r2SCAN+rVV10 run on LiBrO4·3H2O (space group P63mc) finished: r.m.s. amplitude of thermal vibration of Li along the c-axis at T = 298 K = 0.136 Å, r.m.s. amplitude of thermal vibration of Li transverse to the c-axis at T = 298 K = 0.144 Å, r.m.s. amplitude of thermal vibration of H along the c-axis at T = 298 K = 0.227 Å, r.m.s. amplitude of thermal vibration of H transverse to the c-axis at T = 298 K = 0.189 Å, r.m.s. amplitude of thermal vibration of Br along the c-axis at T = 298 K = 0.133 Å, r.m.s. amplitude of thermal vibration of Br transverse to the c-axis at T = 298 K = 0.103 Å
r2SCAN meta-GGA run on A15 Ta3Ge finished: N(E_F) including spin-orbit coupling = 1.23 per eV per atom